Computed values

r²SCAN+rVV10 predicts that hexagonal Rb$_3$Ru$_2$Br$_9$ (P6$_3$/mmc) has a unit cell volume (28 atoms) of 830.8 Å³.
LDA predicts that hexagonal CaCdGe (P$\bar{6}$2m) has a unit cell volume of 193.1 Å³, a number of formula units Z of 3 and a volume per atom of 21.45 Å³.
HSE06 gives Sn2O3 (R-3) a unit cell volume (hexagonal axes, Z = 6) of 565.2 Å³ and a volume per atom of 18.84 Å³.
r²SCAN+rVV10 gives monoclinic Sn$_2$SiTe$_6$ (Cm) a unit cell volume (108 atoms) of 3457 Å³ and a volume per atom of 32.01 Å³.
SevenNet-0 (machine-learned potential) gives Ba3BPO7 (P63mc) a unit cell volume (Z = 2) of 404.2 Å³ and a volume per atom of 16.84 Å³.
r2SCAN predicts that inverse Heusler Mn$_2$CoGe (F$\bar{4}$3m) (remark: doubtful: the run may have ended in a false, metastable or unconverged electronic or spin state) has a unit cell volume (16 atoms) of 210.7 Å³ and a volume per atom of 13.17 Å³.
r2SCAN predicts that rhombohedral BaZn$_2$(AsO$_4$)$_2$ (R$\bar{3}$) has a unit cell volume (hexagonal axes) of 511.3 Å³ and a number of atoms in the cell of 39.
PBE gives cubic MoNi$_7$ (Fm$\bar{3}$m) a unit cell volume (32 atoms) of 366.7 Å³.
HSE06+D3(BJ) gives NbCdI4 (C2/m) a unit cell volume of 373.5 Å³ and a number of atoms in the cell of 12.
r²SCAN+rVV10 predicts that trigonal Si$_3$Te$_2$S (P$\bar{3}$m1) has a unit cell volume (6 atoms) of 129.4 Å³.
SevenNet-0 (machine-learned potential) predicts that tetragonal ordered Ba$_{0.5}$Sr$_{0.5}$TaNO$_2$ (I4mm) has a unit cell volume of 280.7 Å³ and a number of atoms in the cell of 20.
SevenNet-0 (machine-learned potential) gives trigonal CaPdPO$_6$ (P312) a unit cell volume (Z = 1) of 106.8 Å³.